First-principles data

We ran r²SCAN on KNaS$_2$O$_7$ [P$\bar{1}$] and found that its static ε$_r$ is 6.0.
We ran r²SCAN on Mg$_2$ZnO$_3$ (magnesium zinc oxide) [Cc] and found that its static ε$_r$ is 6.5.
We ran r²SCAN on cinnabar-type mercury selenide and found that its static ε$_r$ is 18.1. In the lab, HgSe (F-43m) shows a static permittivity of 25.6 (reflectivity).
We ran r²SCAN on BaSb2B2O7 [R32] and found that its static ε$_r$ is 13.4.
When FrTl$_2$NbSe$_4$ (francium thallium niobium selenide) [I$\bar{4}$2m] is calculated with r²SCAN, the static ε$_r$ is 15.2.
When Tl2PtCl6 (thallium hexachloroplatinate) [Fm-3m, #225] is calculated with r²SCAN and r²SCAN+rVV10, the static ε$_r$ is 12.7.
We ran r²SCAN on Sr$_3$WN$_4$ (strontium tungsten nitride) [Pmn2$_1$] and found that its static ε$_r$ is 10.1.
When Na$_2$GeMoN$_4$ [I$\bar{4}$] (+0.8% uniaxial strain parallel to [001]) is calculated with PBEsol, the static ε$_r$ is 13.2.
We ran r²SCAN and r²SCAN+rVV10 on Ba$_4$GeSiS$_8$ [Pmc2$_1$] and found that its static ε$_r$ is 14.9.
When BaSrAl4S4Se4 [C222] (at 4 GPa) is calculated with PBEsol, the static ε$_r$ is 8.7.
When Rb$_2$Ca$_2$SbBi [P4mm] (+1.5% uniaxial strain parallel to [100]) is calculated with r²SCAN+D4, the static ε$_r$ is 10.9.
We ran r²SCAN and HSE06 on barium lanthanum ruthenium oxide (Ba2LaRuO6) [C2/m] and found that its static ε$_r$ is 28.3.
When LaAgMoWO8 [I-4] is calculated with PBEsol, the static ε$_r$ is 13.5.
When YMgGaS4 [Imma] is calculated with r²SCAN, the static ε$_r$ is 13.2.
We ran r²SCAN and r²SCAN+rVV10 on InPSe2S2 [C2] and found that its static ε$_r$ is 9.3.
We ran r²SCAN and r²SCAN+rVV10 on ZnIn$_4$P$_4$S [R3m] and found that its static ε$_r$ is 12.1.